DFT results

At the PBE level, NiPtAsI (P3m1) shows a volume of the unit cell (4 atoms) of 80.79 Å³ and a volume per atom of 20.20 Å³.
According to PBE, BSb (F4̄3m) has a cell volume V (Z = 4) of 146.7 Å³.